Computed values

Mn₂CuGe₂ (#13), substitutional arsenic impurity at the germanium site (6-fold site), 1-in-12 replacement
functional: MACE-MPA-0 (machine-learned potential)
substitution energy E_sub: 0.02 eV

AuFe₂Hf₃ (#123)
functional: r2SCAN meta-GGA
Drude plasma frequency: 3.98 eV
rms Fermi velocity ⟨v_F²⟩^(1/2): 4.49 ×10⁵ m/s
interconnect figure of merit ρλ: 15.3 ×10⁻¹⁶ Ω m²
minimum plasma frequency: 1.59 eV
ħω_p (max): 4.75 eV
ρλ product along the best axis: 10.9 ×10⁻¹⁶ Ω m²

PdSb2F12 (P-1), electrons
functional: r²SCAN with spin–orbit coupling
remark: The undoped crystal's own electrons and holes change the coefficient by 10 μV/K or more up to 10¹⁸ per cm³ at 600 K and up to 10¹⁹ at 900 K, and the second set's often at heavier doping and lower temperature too. Those values hang on the gap, and on giving electrons and holes the same relaxation time. r2SCAN usually makes a gap too narrow. HSE06 gives these bands a gap of 2.87 eV; The electrons are so heavy that they may hop rather than move in bands, which the calculation assumes
(PF/τ)_max (300 K): 10 ×10¹⁰ W/(m K² s)
(PF/τ)_max (600 K): 12 ×10¹⁰ W/(m K² s)
(PF/τ)_max (900 K): 10 ×10¹⁰ W/(m K² s)

V₅S₄ (#87), +1% [001] uniaxial strain
functional: r2SCAN meta-GGA
⟨ε⊥⟩: -0.196 %

osarsite (OsAsS)
functional: r2SCAN meta-GGA
formation energy: -0.44 eV atom⁻¹

Al₂Au₃Ag₃ (#189)
functional: r2SCAN meta-GGA
modulus of elasticity in shear: 39.2 GPa
Young's modulus E: 107 GPa
negative ratio of transverse to axial strain: 0.36
volumetric mass density: 11.9 g/cc
bulk modulus of elasticity: 124 GPa
universal anisotropy: 0.06

YPd2ZnGa2 (P-3m1), (10-10) surface, 11.0 Å film
functional: HISS
work function φ: 4.38 eV

Cd2SSe (P-4m2)
functional: SCAN
calculated Eg^dir: 1.108 eV

amorphous Hf₀.₆₄La₀.₂₅Zr₀.₁₁O₁.₀₅₈N₀.₅₄₅
functional: r²SCAN with HSE06's shift
remark: a learned potential made the glass
calculated optical gap E_opt from Tauc extrapolation: 3.525 eV
refractive index n at λ = 633 nm: 2.330

RuW₂Ta₂ (#12)
functional: MS-B86bl
average DOS within approximately ±0.2 eV of the Fermi level: 0.705 states/eV per atom

KZr2Te4 (R-3m)
functional: r²SCAN+rVV10
interlayer sliding barrier: 3.20 meV Å⁻²
interlayer slip barrier (harder-to-shear interface if there are two): 3.20 meV Å⁻²

La2TeS2 (P-3m1), electrons
functional: HSE06 with spin–orbit coupling
thermopower S with 1e+18 carriers/cm³ at 300 K: -477 μV K⁻¹
thermopower S with 1e+19 carriers/cm³ at 300 K: -282 μV K⁻¹
thermopower S with 1e+20 carriers/cm³ at 300 K: -112 μV K⁻¹
thermopower S with 1e+21 carriers/cm³ at 300 K: -39 μV K⁻¹

non-crystalline InGaZnO4, Au interstitial defect
functional: HSE06 hybrid DFT
remark: this method failed its lab check; a learned potential made the glass
standard deviation of the (+3/+2) charge transition level above the VBM across sites: 0.38 eV
standard deviation of the (+2/+1) charge transition level above the VBM across sites: 0.17 eV
standard deviation of the (+3/+1) charge transition level above the VBM across sites: 0.18 eV

Ce₂N₂S (#164)
functional: r2SCAN meta-GGA
zz component of the Ce electric-field-gradient tensor in its principal axis system: 1.74 ×10²¹ V/m²
asymmetry parameter η of the Ce EFG tensor: 0.00
zz component of the N electric-field-gradient tensor in its principal axis system: -0.30 ×10²¹ V/m²
asymmetry parameter η of the N EFG tensor: 0.00
magnitude of CQ(N): 0.147 MHz
highest-frequency N NQR line: 0.111 MHz

Cu₄LaP₃ (#123)
functional: r2SCAN meta-GGA
formation energy: -0.56 eV atom⁻¹

MgSrPF (#129)
functional: HSE06 hybrid DFT
formation energy: -2.18 eV atom⁻¹